DFT results

1. Pd2ErSi2 [I4/mmm, No. 139]: hybrid DFT (HSE06) (remark: other calculations of this phase find no net moment) net magnetic moment 3.01 μB per formula unit
2. RuIr2Te6 [C2/m]: DFT (r2SCAN) net magnetic moment 0.00 μB per formula unit
3. triclinic Ni$_3$VO$_5$ [P-1, triclinic]: r²SCAN+U net magnetic moment 1.00 μB per formula unit
4. CeAgGe [P63mc]: DFT (r2SCAN) (remark: other calculations of this phase find no net moment) net magnetic moment 1.00 μB per formula unit
5. MnNiSe2O8 [P-3m1]: mTASK (remark: not the ground state) net magnetic moment 7.00 μB per formula unit
6. trigonal manganese(II) fluorosulfate [P-3, trigonal]: r²SCAN+U+rVV10 net magnetic moment 0.00 μB per formula unit
7. trigonal Rb$_2$Co$_2$Si$_2$O$_7$ [P-31m, trigonal]: PBE+U (remark: another spin order may be lower) net magnetic moment 6.01 μB per formula unit
8. AgNiO2 [Cm]: DFT (r2SCAN) (remark: the magnetic order is undecided) net magnetic moment 0.00 μB per formula unit
9. Ga2Te3 [I-42d]: r²SCAN+rVV10 net magnetic moment 0.00 μB per formula unit
10. AgZn2GaSe4 [I-42m]: hybrid DFT (HSE06) net magnetic moment 0.00 μB per formula unit
11. orthorhombic VMoAs$_2$ [Pmc2$_1$, orthorhombic]: DFT (r2SCAN) net magnetic moment 0.00 μB per formula unit
12. antifluorite lithium telluride: DFT (r2SCAN) net magnetic moment 0.00 μB per formula unit